Within r2SCAN meta-GGA, LiSr3RhO6 (R-3c) is found to have a theoretical full band gap of the gapped spin channel of 3.09 eV. BaEu2VO5 (Immm) was studied in r²SCAN+U, where its theoretical full band gap of the gapped spin channel equals 3.65 eV.